DFT results

Calculations on FePSe (space group P21/c) (+1.5% uniaxial strain along [001], other dimensions held) with DFT (PBEsol) yield an energy relative to the unstrained cell of 3.410 meV/atom and a uniaxial stress, positive in tension of 5.289 GPa.